DFT results

At the WC level, Sr₂Zn₄GeSi₃ (P4̄m2, #115) shows a volume of the unit cell (10 atoms) of 191.7 Å³.

According to PBEsol, AlBNAs (Pmm2, #25) has a volume of the unit cell of 48.66 Å³ and a number of atoms in the cell of 4.

According to vdW-DF, Rb₂PtH₆ (Fm3̄m, #225) has a volume of the unit cell (36 atoms) of 651.0 Å³ and a volume per atom of 18.08 Å³.

At the optB88-vdW level, W₂HfSi₂C₅ (P3m1, #156) shows a volume of the unit cell (Z = 1) of 126.3 Å³.

At the HSE06 level, CaIn₂SiGe (C2/m, #12) shows a volume of the unit cell of 496.5 Å³ and a number of formula units Z of 4.

At the r2SCAN+U level, BaTbCuO₂(BO₃) (P4bm, #100) shows a volume of the unit cell (Z = 2) of 220.3 Å³.

At the r2SCAN level, TiVFe₆ (P4/mmm, #123) shows a volume of the unit cell of 98.00 Å³ and a number of formula units Z of 1.

At the revTPSS level, α-W shows a volume of the unit cell (2 atoms) of 31.01 Å³ and a volume per atom of 15.50 Å³.

At the PBEsol level, jacobsite (MnFe₂O₄) shows a volume of the unit cell of 582.5 Å³, a number of formula units Z of 8 and a volume per atom of 10.40 Å³.

At the r2SCAN level, GaB₃As₃Sb (P3m1, #156) shows a volume of the unit cell of 135.4 Å³ and a number of atoms in the cell of 8.

According to HSE06+D3, SrSnS₃ (Pnma, #62) has a volume of the unit cell of 432.6 Å³ and a number of formula units Z of 4.

According to r2SCAN, RbCaI3 (Cmcm) has a volume of the unit cell of 849.6 Å³ and a number of atoms in the cell of 20.

According to PBE, AlB2-type HfB2 (P6/mmm) has a volume of the unit cell (3 atoms) of 29.83 Å³.

At the HSE06 level, SnC₂N₄ (Pn3̄m, #224) shows a volume of the unit cell of 384.9 Å³, a number of formula units Z of 2 and a volume per atom of 27.50 Å³.

According to r2SCAN, Co₃NiSi₂ (Pm, #6) has a volume of the unit cell (12 atoms) of 125.9 Å³.

At the r2SCAN level, Ti₄Au₃Sn₂ (C2/m, #12) shows a volume of the unit cell (18 atoms) of 323.5 Å³.

According to LDA, Hf₂SeS₃ (Cm, #8) has a volume of the unit cell (12 atoms) of 255.7 Å³.

At the vdW-DF3-opt2 level, K2NaGaP2 (Ibam) shows a volume of the unit cell of 599.0 Å³, a number of atoms in the cell of 24 and a volume per atom of 24.96 Å³.

At the r2SCAN level, LaYO₃ (P3m1, #156) shows a volume of the unit cell (Z = 1) of 74.92 Å³.

According to r2SCAN, Na₂MnH₉ (P6̄2m, #189) has a volume of the unit cell of 289.8 Å³ and a number of formula units Z of 3.

At the r2SCAN level, B2 CoGa (Pm3̄m, #221) shows a volume of the unit cell (Z = 1) of 23.01 Å³ and a volume per atom of 11.50 Å³.

According to PBEsol, MgCdZnO₃ (P2₁, #4) (remark: doubtful: it relaxed to a cell whose proportions differ from the given one's by over 8%) has a volume of the unit cell (Z = 2) of 157.0 Å³ and a volume per atom of 13.09 Å³.

According to r2SCAN, Tb3Co2Ge3 (Cmcm) has a volume of the unit cell of 613.8 Å³ and a number of atoms in the cell of 32.

According to r2SCAN+rVV10, AlSbTe (Pnma, #62) has a volume of the unit cell of 370.6 Å³ and a number of formula units Z of 4.

According to LDA, YScBN3 (Imm2) has a volume of the unit cell (Z = 2) of 134.7 Å³ and a volume per atom of 11.22 Å³.

At the PBE level, TiSiO₄ (P6₄22, #181) shows a volume of the unit cell (18 atoms) of 306.9 Å³ and a volume per atom of 17.05 Å³.

According to r2SCAN, wurtzite GaP (P63mc) has a volume of the unit cell (Z = 2) of 80.95 Å³ and a volume per atom of 20.24 Å³.

According to PBEsol, NbAl₅ (Cm, #8) has a volume of the unit cell of 194.6 Å³ and a number of atoms in the cell of 12.

At the PET-MAD-S 1.6 (machine-learned potential) level, NaMoSO (R3m) shows a volume of the unit cell (hexagonal axes) of 161.7 Å³ and a number of formula units Z of 3.

At the r2SCAN level, L12 MnNi3 (Pm-3m) shows a volume of the unit cell (4 atoms) of 44.64 Å³.

According to WC, MgAg2 (Cmcm) (remark: doubtful: it relaxed to a cell whose proportions differ from the given one's by over 8%) has a volume of the unit cell (12 atoms) of 207.1 Å³.

At the r2SCAN level, Nb₂O₅ (Pmmn, #59) shows a volume of the unit cell (Z = 2) of 196.2 Å³.